Compound, Symmetry, System, Theory, Result
Pd2CuAgAu4, P4/mmm, -, DFT (r2SCAN), "bare plasma frequency ω_pl 6.96 eV; Fermi-surface rms average of v_F 9.89 ×10⁵ m/s; electrical resistivity times electron MFP 10.5 ×10⁻¹⁶ Ω m²; plasma frequency along the direction where it is lowest 6.59 eV; ω_p,max 7.15 eV; ρ_0λ along the best axis 10.0 ×10⁻¹⁶ Ω m²"
Cd1 Na2 S4 Sn1, I4̄, strained +1.12% in shear between [110] and [001], DFT (PBEsol), ε_s 7.9